We ran r2SCAN on ThCu2K2S4 (space group C2/m, #12) and found that its rms displacement at 298 K (Th, a) is 0.083 Å, its rms displacement at 298 K (Th, b) is 0.077 Å, its rms displacement at 298 K (Th, c) is 0.091 Å, its rms displacement at 298 K (S, a) is 0.098 Å, its rms displacement at 298 K (S, b) is 0.098 Å and its rms displacement at 298 K (S, c) is 0.104 Å. We ran r2SCAN on CuInW2O8 (space group C2/c) and found that its rms displacement at 298 K (Cu, a) is 0.101 Å, its rms displacement at 298 K (Cu, b) is 0.118 Å, its rms displacement at 298 K (Cu, c) is 0.086 Å, its rms displacement at 298 K (In, a) is 0.066 Å, its rms displacement at 298 K (In, b) is 0.074 Å and its rms displacement at 298 K (In, c) is 0.073 Å. We ran r2SCAN+U on Fe3B7O14 (space group Cc, #9) and found that its rms displacement at 298 K (Fe, a) is 0.067 Å, its rms displacement at 298 K (Fe, b) is 0.066 Å, its rms displacement at 298 K (Fe, c) is 0.071 Å, its rms displacement at 298 K (B, a) is 0.059 Å, its rms displacement at 298 K (B, b) is 0.059 Å and its rms displacement at 298 K (B, c) is 0.063 Å. When Ag2InGaSe4 (space group I-4) is calculated with r2SCAN+rVV10, the rms displacement at 298 K (Ag, c) is 0.200 Å, the rms displacement at 298 K (Ag, perpendicular to c) is 0.204 Å, the rms displacement at 298 K (In, c) is 0.131 Å, the rms displacement at 298 K (In, perpendicular to c) is 0.134 Å, the rms displacement at 298 K (Ga, c) is 0.123 Å and the rms displacement at 298 K (Ga, perpendicular to c) is 0.124 Å. We ran r2SCAN+U on MnNiCa2O6 (space group P312, #149) and found that its rms displacement at 298 K (Ca, c) is 0.083 Å, its rms displacement at 298 K (Ca, perpendicular to c) is 0.075 Å, its rms displacement at 298 K (Ni, c) is 0.062 Å, its rms displacement at 298 K (Ni, perpendicular to c) is 0.064 Å, its rms displacement at 298 K (Mn, c) is 0.063 Å and its rms displacement at 298 K (Mn, perpendicular to c) is 0.066 Å. We ran r2SCAN on orthorhombic BiB3O6 and found that its rms displacement at 298 K (O, a) is 0.065 Å, its rms displacement at 298 K (O, b) is 0.068 Å and its rms displacement at 298 K (O, c) is 0.065 Å. When W2NaK3O8 (space group C2/c, #15) is calculated with r2SCAN, the rms displacement at 298 K (W, a) is 0.121 Å, the rms displacement at 298 K (W, b) is 0.114 Å, the rms displacement at 298 K (W, c) is 0.102 Å, the rms displacement at 298 K (O, a) is 0.192 Å, the rms displacement at 298 K (O, b) is 0.170 Å and the rms displacement at 298 K (O, c) is 0.158 Å. We ran r2SCAN on Ca5As4P4 (space group C2/m, #12) and found that its rms displacement at 298 K (Ca, a) is 0.114 Å, its rms displacement at 298 K (Ca, b) is 0.099 Å, its rms displacement at 298 K (Ca, c) is 0.115 Å, its rms displacement at 298 K (As, a) is 0.093 Å, its rms displacement at 298 K (As, b) is 0.084 Å and its rms displacement at 298 K (As, c) is 0.091 Å. We ran r2SCAN on Sr2Mg2P3 (space group C2/m) and found that its rms displacement at 298 K (Sr, a) is 0.095 Å, its rms displacement at 298 K (Sr, b) is 0.097 Å, its rms displacement at 298 K (Sr, c) is 0.088 Å, its rms displacement at 298 K (Mg, a) is 0.093 Å, its rms displacement at 298 K (Mg, b) is 0.091 Å and its rms displacement at 298 K (Mg, c) is 0.095 Å. When V2B3 (space group Cmcm, #63) is calculated with r2SCAN, the rms displacement at 298 K (V, a) is 0.046 Å, the rms displacement at 298 K (V, b) is 0.046 Å, the rms displacement at 298 K (V, c) is 0.047 Å, the rms displacement at 298 K (B, a) is 0.061 Å, the rms displacement at 298 K (B, b) is 0.055 Å and the rms displacement at 298 K (B, c) is 0.053 Å. We ran r2SCAN on Ruddlesden–Popper TiPrNaO4 and found that its rms displacement at 298 K (O, c) is 0.097 Å and its rms displacement at 298 K (O, perpendicular to c) is 0.100 Å. When InZr2P3O12 (space group R-3c, #167) is calculated with r2SCAN, the rms displacement at 298 K (O, c) is 0.118 Å and the rms displacement at 298 K (O, perpendicular to c) is 0.123 Å.